At the DFT (r2SCAN) level, ScY4N5 (space group I4/m) (on the lattice of ScIn4N5) shows a min. optical phonon freq. at Γ (imag. as negative) of 144.6 cm^-1. At the r²SCAN+rVV10 shifted to the HSE06 gap level, Np2MnTl2Se6 (space group C2/m) shows a computed absorption onset energy minus bandgap of 0.11 eV, a photon energy at which the direct absorption coefficient reaches 10 μm⁻¹ of 2.11 eV, an α_direct at λ = 589 nm of 9.8 per μm and an ideal solar cell efficiency η (thickness L = 0.5 μm, direct absorption) of 26.5 %. At the r²SCAN+rVV10 level, LaTaS4 (space group I41/amd) shows a principal component of the electric field gradient at the lanthanum site of -0.66 ×10²¹ V/m², an EFG asymmetry (La) of 0.00, an absolute value of eQV_zz/h at the lanthanum nucleus of 3.30 MHz, a highest-frequency La NQR line of 0.708 MHz, a principal component of the electric field gradient at the tantalum site of -6.67 ×10²¹ V/m² and an EFG asymmetry (Ta) of 0.00. According to hybrid DFT (HSE06), KTlMo2O8 (space group P-3m1) has a computed minimum direct energy gap of 4.69 eV, a computed band gap including spin-orbit coupling of 4.71 eV and a computed direct band gap with SOC of 4.71 eV. According to r²SCAN+rVV10, P6/mmm NbAu2(10-10)/Fm-3m HfC(100) has a work of separation per unit area of 3.00 J m-2, a d_min (film–substrate) of 2.20 Å and a contact potential difference (CPD) of -0.13 eV. At the DD-RSH-CAM level, O_S in sarabauite CaSb10O10S6 (8f site, fractional coordinates 0.17, 0.07, 0.31) (remark: The perfect crystal gains by a distortion that a defect or a carrier set off in another calculation, so it is probably unstable at 0 K, and these numbers are for the undistorted form) shows a (1+/0) thermodynamic transition level above the valence band edge of 0.62 eV and a (1+/0) thermodynamic transition level below the conduction band edge of 2.27 eV. According to HSEsol, B4PAs2Sb (space group Pmm2) has a computed maximum bandgap in the neighbourhood of the Fermi energy of 1.172 eV and a computed E_gap (HOMO-LUMO) of 1.172 eV. According to r²SCAN+rVV10 with HSE06 band edges, Va_Mg in Zn2MgTe3 (space group Cc) (remark: further charges may be stable) has a no. of unpaired electrons for defect charge -1 of 1 and a no. of unpaired electrons for defect charge -2 of 0.00.